anosovite-type tantalum(V) nitride by GGA-PBE => volume of the conventional unit cell 415.7 Å³, number of formula units Z 4, volume per atom 12.99 Å³
Li2ZnSnSe4 [Pc] by AM05 => volume of the conventional unit cell (Z = 2) 398.4 Å³
Ni<sub>2</sub>CuPb [Pmmn] by GGA-PBEsol => volume of the conventional unit cell 108.7 Å³, number of atoms in the cell 8
Ti<sub>4</sub>Al<sub>5</sub> [I4/mmm] by r²SCAN => volume of the conventional unit cell (18 atoms) 288.8 Å³, volume per atom 16.05 Å³
Ca<sub>4</sub>YSbTe<sub>4</sub> [I4/m] by r2SCAN+rVV10 => volume of the conventional unit cell (20 atoms) 630.8 Å³, volume per atom 31.54 Å³
HfIr7 [Fm-3m] by OFR2 => volume of the conventional unit cell (32 atoms) 467.7 Å³
Na<sub>3</sub>MnO<sub>4</sub> [Pmn2<sub>1</sub>] by r2SCAN+U => volume of the conventional unit cell 232.6 Å³, number of formula units Z 2, volume per atom 14.54 Å³
CuNpO<sub>4</sub> [P2<sub>1</sub>/c] by r²SCAN => volume of the conventional unit cell 154.3 Å³, number of atoms in the cell 12
KCuS [P6<sub>3</sub>/mmc] by GGA-PBEsol => volume of the conventional unit cell (6 atoms) 125.0 Å³
Heusler Cu<sub>2</sub>NiSn by B3LYP => volume of the conventional unit cell 232.2 Å³, number of formula units Z 4, volume per atom 14.51 Å³
delta-Pd<sub>2</sub>Al<sub>3</sub> [P-3m1] by GGA-PBEsol => volume of the conventional unit cell (5 atoms) 78.90 Å³, volume per atom 15.78 Å³
Sc2Ag [C2/m] by MACE-MPA-0 (machine-learned potential) => volume of the conventional unit cell 134.0 Å³, number of formula units Z 2
InGaAl₂N₄ [P4̄2m] by GGA-PBE => volume of the conventional unit cell 97.10 Å³, number of formula units Z 1
NbV3Te8 [R-3m] by rVV10 => volume of the conventional unit cell (hexagonal axes) 985.9 Å³, number of formula units Z 3
Zr<sub>4</sub>MoN<sub>3</sub> [P6<sub>3</sub>/mmc] by MACE-MPA-0 (machine-learned potential) => volume of the conventional unit cell 223.4 Å³, number of atoms in the cell 16
Hg<sub>3</sub>ZnSeS<sub>2</sub>Te [Cm] by r2SCAN+D3(BJ)-ATM => volume of the conventional unit cell 431.2 Å³, number of formula units Z 2
CsCrWN<sub>4</sub> [R-3m] by r²SCAN => volume of the conventional unit cell (hexagonal axes, 42 atoms) 869.0 Å³
Pb<sub>2</sub>SnS<sub>3</sub> [Pmmn] by DFT-LDA => volume of the conventional unit cell (Z = 2) 287.3 Å³, volume per atom 23.94 Å³
Ga<sub>4</sub>Al<sub>3</sub>P<sub>3</sub>Sb<sub>4</sub> [R3m] by SOGGA11 => volume of the conventional unit cell (hexagonal axes, Z = 3) 1060 Å³
β-tin silicon by PW91 => volume of the conventional unit cell (4 atoms) 61.84 Å³, volume per atom 15.46 Å³
Co2NiAg [P4mm] by EAM (force field) => volume of the conventional unit cell (4 atoms) 51.39 Å³, volume per atom 12.85 Å³
MoVS<sub>4</sub> [P-6m2] by rev-vdW-DF2 => volume of the conventional unit cell (6 atoms) 104.7 Å³
ReB2-type manganese diboride by r²SCAN => volume of the conventional unit cell (Z = 2) 46.02 Å³, volume per atom 7.670 Å³
Pt<sub>2</sub>HgTe<sub>3</sub> [P-3m1] by r²SCAN => volume of the conventional unit cell (12 atoms) 305.2 Å³, volume per atom 25.44 Å³
CsCuTeS<sub>7</sub> [P-1] by r2SCAN+rVV10 => volume of the conventional unit cell 1134 Å³, number of formula units Z 4
Nb2Hf2GeSi [P4mm] by optB86b-vdW => volume of the conventional unit cell 107.1 Å³, number of formula units Z 1
Pd<sub>13</sub>Ni<sub>2</sub> [P-1] by r²SCAN => volume of the conventional unit cell 218.0 Å³, number of formula units Z 1
CrRu<sub>2</sub> [P6<sub>3</sub>/mmc] by PET-OMat-S (machine-learned potential) => volume of the conventional unit cell (Z = 2) 79.41 Å³
SrPd<sub>2</sub>Ge<sub>2</sub> [I4/mmm] by GGA-PBEsol => volume of the conventional unit cell (Z = 2) 194.7 Å³
Cu<sub>4</sub>SnAs [P4mm] by GGA-PBEsol => volume of the conventional unit cell 87.96 Å³, number of formula units Z 1
YCuGa<sub>5</sub> [P4/mmm] by SevenNet-l3i5 (machine-learned potential) => volume of the conventional unit cell (7 atoms) 127.6 Å³
IrNiSi [F-43m] by r²SCAN => volume of the conventional unit cell 161.2 Å³, number of atoms in the cell 12